Na5Ni6O12 (P1) was studied in r2SCAN+U shifted to the HSE06 gap, where its computed offset of the absorption onset above the band gap equals 0.19 eV, its photon energy at which the direct absorption coefficient reaches 10 μm⁻¹ equals 3.44 eV, its direct-transition absorption coefficient α(589 nm) equals 0.93 per μm and its ideal solar conversion efficiency of a 0.5 micron thick PV cell without phonon-assisted absorption equals 18.6 %.